tungsten molybdenum oxide WMoO6 (No. 38) by rev-vdW-DF2 → unit cell volume 203.6 Å³, number of formula units Z 2, volume per atom 12.73 Å³
KHI2 (No. 140) by DFT-LDA → unit cell volume (Z = 4) 488.9 Å³, volume per atom 30.56 Å³
Y2CCl3 (No. 12) by r²SCAN+D4 → unit cell volume 579.6 Å³, number of atoms in the cell 24
CdSc2SnO6 (R3) by r2SCAN meta-GGA → unit cell volume (hexagonal axes, 30 atoms) 372.3 Å³
GdPdSb (P63mc) by r2SCAN meta-GGA → unit cell volume 137.3 Å³, number of atoms in the cell 6
lanthanum iron molybdenum carbide LaFeMoC2 (No. 119) by TM → unit cell volume 135.1 Å³, number of atoms in the cell 10
defect chalcopyrite ZnGa2Se4 (No. 82) by r²SCAN+rVV10 → unit cell volume (Z = 2) 332.1 Å³
SrAgSb (P63/mmc) by r²SCAN+rVV10 → unit cell volume 168.1 Å³, number of atoms in the cell 6
Sb2O3 (P21/m) by rev-vdW-DF2 → unit cell volume 349.7 Å³, number of formula units Z 4
rock-salt CdS by DFT-LDA → unit cell volume (8 atoms) 156.0 Å³, volume per atom 19.50 Å³
CsHgBr2Cl (No. 127) by r²SCAN+rVV10 → unit cell volume 333.6 Å³, number of formula units Z 2
scandium copper nitride Sc2CuN (No. 129) by r2SCAN meta-GGA → unit cell volume 113.3 Å³, number of formula units Z 2
Zn4S3Se (Pmm2) by DFT (PBEsol) → unit cell volume 159.6 Å³, number of atoms in the cell 8, volume per atom 19.96 Å³
TiAl7 intermetallic (No. 225) by SevenNet-l3i5 (machine-learned potential) → unit cell volume 516.5 Å³, number of formula units Z 4
Zn2SeTe (No. 160) by Stillinger-Weber (force field) → unit cell volume (hexagonal axes, 12 atoms) 307.7 Å³
hafnium zirconium tantalum germanide HfZrTa2Ge2 (No. 107) by PET-OMAD-S (machine-learned potential) → unit cell volume (12 atoms) 217.0 Å³
NaIBr2 (No. 166) by PET-OMat-S (machine-learned potential) → unit cell volume (hexagonal axes) 476.9 Å³, number of atoms in the cell 12, volume per atom 39.74 Å³
ZrCo2Al (Fm-3m) by DFT (PBEsol) → unit cell volume 215.7 Å³, number of atoms in the cell 16, volume per atom 13.48 Å³
cubic antiperovskite Mn3InC by DFT (PBE) → unit cell volume (5 atoms) 61.29 Å³
titanium aluminum boride Ti3AlB (No. 221) by LAK → unit cell volume 78.77 Å³, number of formula units Z 1
indium gallium nitride InGa2N3 (No. 36) by r2SCAN meta-GGA → unit cell volume 303.4 Å³, number of formula units Z 4
barium chromium tantalum oxide BaCr2Ta2O9 (No. 36) by PBE+U → unit cell volume (Z = 4) 765.0 Å³, volume per atom 13.66 Å³
MgMnZn intermetallic (No. 129) by PET-OMat-S (machine-learned potential) (remark: doubtful: it relaxed to a cell whose proportions differ from the given one's by over 8%) → unit cell volume 96.05 Å³, number of atoms in the cell 6
CuZn2P2O8 (No. 2) by r²SCAN+D3(BJ) → unit cell volume 141.6 Å³, number of atoms in the cell 13
CaAl4O7 (C2/c) by rVV10 → unit cell volume 612.0 Å³, number of atoms in the cell 48
thallium tantalum selenide Tl4Ta2Se11 (No. 2) by r²SCAN+rVV10 → unit cell volume (34 atoms) 957.1 Å³
rutile MnF2 by MACE-MPA-0 (machine-learned potential) → unit cell volume 83.62 Å³, number of formula units Z 2
Sr2Si5N8 (Pmn21) by vdW-DF2 → unit cell volume 382.2 Å³, number of formula units Z 2
Y3Pd intermetallic (No. 62) by r2SCAN meta-GGA → unit cell volume (Z = 4) 452.0 Å³
strontium copper germanide SrCuGe (No. 194) by BEEF-vdW → unit cell volume 146.5 Å³, number of atoms in the cell 6
thallium cobalt scandium fluoride Tl2Co3ScF12 (No. 12) by r²SCAN+U → unit cell volume 578.5 Å³, number of formula units Z 2
Ca6Ir2Au intermetallic (No. 71) by r2SCAN meta-GGA → unit cell volume (Z = 4) 974.5 Å³